Within r²SCAN, O3-type NaCrO$_{2}$ is found to have a net magnetic moment of 0.00 μB/formula unit.

Within GGA-PBE, CaNiCl$_{5}$ in C2/c is found to have a net magnetic moment of 0.25 μB/formula unit.

Within r²SCAN+U, Sr$_{4}$Mg$_{4}$Co$_{3}$Sn(PO$_{4}$)$_{8}$ in P1 (remark: the magnetic order is undecided) is found to have a net magnetic moment of 3.00 μB/formula unit.

Within r²SCAN+rVV10, NaZr$_{4}$Cu$_{2}$Si$_{4}$P$_{2}$Se$_{2}$Cl in I4/mmm is found to have a net magnetic moment of 0.00 μB/formula unit.

TaMnPd$_{6}$ in P-6m2 was studied in r²SCAN (remark: another spin order may be lower), where its net magnetic moment equals 4.43 μB/formula unit.

Within r²SCAN+rVV10, LaAg3SnO5 in P2 is found to have a net magnetic moment of 0.00 μB/formula unit.

Ga$_{3}$AlO$_{6}$ in R-3 was studied in r²SCAN+rVV10, where its net magnetic moment equals 0.00 μB/formula unit.

Within r²SCAN, RaEuHfZrO6 in F-43m is found to have a net magnetic moment of 7.0 μB/formula unit.

Within r²SCAN, Ti$_{2}$IrPdGa$_{2}$ in P-6m2 is found to have a net magnetic moment of 0.00 μB/formula unit.

Within DFT-LDA, HfTiCoIn in P4mm is found to have a net magnetic moment of 0.00 μB/formula unit.

AgMgF$_{5}$ in C2/c was studied in r²SCAN, where its net magnetic moment equals 0.00 μB/formula unit.

Within r²SCAN+rVV10, TaFeSi in Pnma is found to have a net magnetic moment of 0.00 μB/formula unit.

CoNi$_{6}$Rh$_{2}$ in C2/m was studied in r²SCAN, where its net magnetic moment equals 7.99 μB/formula unit.

chalcopyrite BeSiAs2 in I-42d was studied in r²SCAN+rVV10, where its net magnetic moment equals 0.00 μB/formula unit.

Within optPBE-vdW, Re$_{3}$Fe in P6$_{3}$/mmc (remark: doubtful) is found to have a net magnetic moment of 0.53 μB/formula unit.

TiAuGa in F-43m was studied in r²SCAN, where its net magnetic moment equals 0.00 μB/formula unit.

Within r²SCAN, Ge$_{2}$IrO$_{6}$ in P-3m1 (remark: the magnetic order is undecided) is found to have a net magnetic moment of 1.00 μB/formula unit.

Within r²SCAN, NaZnAs in P4/nmm is found to have a net magnetic moment of 0.00 μB/formula unit.

Sc$_{2}$TiAl in Pbcm was studied in r²SCAN, where its net magnetic moment equals 0.00 μB/formula unit.

CaRhSi in Pnma was studied in r²SCAN, where its net magnetic moment equals 0.00 μB/formula unit.

Within GGA-PBEsol, MnFePtNi5 in P4/mmm (remark: another spin order may be lower) is found to have a net magnetic moment of 9.83 μB/formula unit.

Cs$_{3}$SbS$_{3}$ in R3m was studied in r²SCAN, where its net magnetic moment equals 0.00 μB/formula unit.

Within r²SCAN, MnInSn in I4mm (remark: another spin order may be lower) is found to have a net magnetic moment of 3.85 μB/formula unit.

Within r²SCAN, ScZrO$_{2}$ in R-3m is found to have a net magnetic moment of 0.00 μB/formula unit.